Calculated properties

CaIn2Sb (P4/mmm), at 4.5 GPa by DFT (r2SCAN) (remark: doubtful) => mean Fermi speed 8.219 10⁵ m/s
In2AsP (P4/mmm) by rVV10 (remark: doubtful) => mean Fermi speed 6.337 10⁵ m/s